First-principles data

formula & symmetry & system & functional & result \\
\hline
Li3Ga2 & R-3m & +5.4% shear strain between [0001] and [11-20] & DFT (PBE) & calculated band gap 0.0 eV \\
tetragonal In$_2$Au$_2$Li$_3$Na & P-4m2 & - & r2SCAN, from the optical spectrum & plasma energy of the free electrons 6.73 eV \\
B in Si(001) under −2% strain exposed to I at Δμ_I = −0.12 eV & - & - & DFT (r2SCAN) & surface energy 0.481 J/m²; distance to a phase boundary 0.81 eV; segregation energy 0.101 eV \\
hexagonal In$_4$AuNi$_7$ & P-6m2 & at 4 GPa & DFT (PBEsol) & change in volume -2.409 % \\
tetragonal GaBP$_2$ & P-4m2 & on the lattice of AlBP2 & DFT (r2SCAN) & calculated smallest direct gap 1.055 eV \\
rhombohedral ScYO$_3$ & R3c & - & r2SCAN with independent particles and HSE06's gap, at 589 nm & refractive index at 589 nm 2.00 \\
trigonal ordered Ge$_{0.25}$Si$_{0.75}$ & P3m1 & -1.6% biaxial strain in the (0001) plane & Tersoff (force field) & energy relative to the unstrained cell 7.011 meV/atom; mean in-plane stress, positive in tension -3.465 GPa \\
orthorhombic Ba$_2$LaO$_6$As & Amm2 & - & hybrid DFT (HSE06) & calculated band gap 4.4 eV \\
rhombohedral MnMgBr$_4$ & R-3m & - & r2SCAN+U+rVV10, averaged at 300 K & mean hole mass 2.33 mₑ \\
tetragonal InPt$_5$P & P4/mmm & - & DFT (LDA) & volume 15 Å³ per atom \\
trigonal Y$_2$CI$_2$ & P-3m1 & temperature: 300, bands: hse06, carriers: electrons, doping: 19 & phonons at Γ and the response to a field (r2SCAN+rVV10) & static permittivity, as AMSET was given it 27.9; polar phonon's effective energy 41 meV \\
rhombohedral BAlP$_2$ & R3m & - & DFT (PBEsol) & density 2.615 g/cm³; mean distance to the nearest neighbour 2.076 Å; lattice constant a 3.505 Å; lattice constant c 17.86 Å; mean distance from the B site to its 4 nearest neighbours 2.075 Å \\